Calculated properties

β-gallium(III) selenide [Cc], (010)-oriented surface by band alignment in G0W0 (on r2SCAN's bands) -> surface ionisation energy by G0W0 at the most stable face 6.49 eV, surface electron affinity by G0W0 4.00 eV